Calculated properties

K₂SBr₅Cl (space group I4mm, No. 107) was studied in DFT-r2SCAN, where its unit-cell volume equals 537.8 Å³, its number of formula units Z equals 2 and its volume per atom equals 29.88 Å³.
CeAg₈Se₆ (space group R-3, No. 148) was studied in DFT-r2SCAN, where its conventional cell volume (hexagonal axes, Z = 3) equals 1050 Å³.
Zr₂Ni (space group I4/mcm, No. 140) was studied in PET-OMat-S (machine-learned potential), where its unit cell volume (Z = 4) equals 221.4 Å³ and its volume per atom equals 18.45 Å³.
Mn₃NiPd₁₂ (space group P4/mmm, No. 123) was studied in DFT-r2SCAN, where its unit-cell volume (Z = 1) equals 234.4 Å³.
Within DFT-r2SCAN, Ti2InGa (space group P4/mmm) is found to have a cell volume V (4 atoms) of 68.84 Å³ and a volume per atom of 17.21 Å³.
tantalum(IV) sulfide (TaS₂) (space group P4₂/mnm, No. 136) was studied in r2SCAN+D3(BJ), where its unit cell volume (6 atoms) equals 119.4 Å³.
PbFCl-type SrFCl was studied in MACE-MPA-0 (machine-learned potential), where its unit-cell volume equals 122.5 Å³ and its number of atoms in the cell equals 6.
ZrPo (space group P63/mmc) was studied in DFT-PBEsol, where its cell volume V equals 100.5 Å³, its number of formula units Z equals 2 and its volume per atom equals 25.12 Å³.
Within rVV10, ZrVI6 (space group P-31m) (remark: not the ground state) is found to have a unit cell volume (Z = 1) of 297.7 Å³.
Within r2SCAN+rVV10, rubidium germanium bromide (RbGeBr₃) (space group Amm2, No. 38) is found to have a unit cell volume (10 atoms) of 332.4 Å³.
Within r2SCAN+rVV10, BaHgSiTe4 (space group I-4) is found to have a unit-cell volume (14 atoms) of 496.4 Å³.
Within DFT-PBEsol, Ta₂VRu₃Si₃ (space group Amm2, No. 38) is found to have a unit cell volume of 252.9 Å³, a number of atoms in the cell of 18 and a volume per atom of 14.05 Å³.
Sr₂AgMg (space group P4/mmm, No. 123) was studied in DFT-PBEsol, where its unit-cell volume equals 126.5 Å³, its number of atoms in the cell equals 4 and its volume per atom equals 31.63 Å³.
Within DFT-PBE, NaAuCl₂ (space group P3m1, No. 156) is found to have a volume of the unit cell of 113.0 Å³ and a number of formula units Z of 1.
CdHF (space group F-43m, No. 216) was studied in PET-OMat-S (machine-learned potential), where its conventional cell volume (Z = 4) equals 156.0 Å³.
Within DFT-r2SCAN, Hf₃Zr₃Os₄Hg₃ (space group R3m, No. 160) is found to have a volume of the conventional unit cell (hexagonal axes) of 739.8 Å³ and a number of atoms in the cell of 39.
WMoIrCo (space group Pmmm) was studied in DFT-r2SCAN, where its volume of the conventional unit cell (4 atoms) equals 55.42 Å³.
KCu₂SbSe₄ (space group I-42m, No. 121) was studied in DFT-r2SCAN, where its unit-cell volume equals 422.0 Å³ and its number of atoms in the cell equals 16.
K₃Cd₂Cl₇ (space group I4/mmm, No. 139) was studied in DFT-r2SCAN, where its unit cell volume equals 696.2 Å³ and its number of formula units Z equals 2.
Within DFT-r2SCAN, Ta3Ni2Ga (space group C2/m) is found to have a conventional cell volume of 177.5 Å³ and a number of atoms in the cell of 12.
TaWSi₄ (space group C2/m, No. 12) was studied in DFT-PBE, where its unit cell volume (12 atoms) equals 170.9 Å³.
Within DFT-PBEsol, Zr₅GaSn₃ (space group P6₃/mcm, No. 193) is found to have a unit cell volume (Z = 2) of 372.9 Å³.
Ag₂HgSnS₂TeSe (space group Cm, No. 8) was studied in r2SCAN+D3(BJ), where its unit cell volume equals 433.9 Å³ and its number of atoms in the cell equals 16.
Within DFT-PBEsol, MgBeGe2Sb4 (space group I-4) is found to have a unit cell volume (Z = 2) of 447.0 Å³ and a volume per atom of 27.94 Å³.